crystal & method & specific interfacial energy [J/m^2] \\
\hline
film of TaRu on 6H-SiC(0001) & r²SCAN & 1.27 \\